Q: What does r2SCAN+U give for Ga2CrMoO6 (C2/c, no. 15) (600 K)?
A: The phonon frequency below which 50% of the heat is carried for a grain size of 100 nm is 90 cm⁻¹ and the phonon frequency below which 90% of the heat is carried for a grain size of 100 nm is 230 cm⁻¹.

Q: What does r2SCAN+rVV10 give for CaYAsSe (R3m, no. 160) (600 K)?
A: The phonon frequency below which 50% of the heat is carried for a grain size of 100 nm is 87 cm⁻¹ and the phonon frequency below which 90% of the heat is carried for a grain size of 100 nm is 143 cm⁻¹.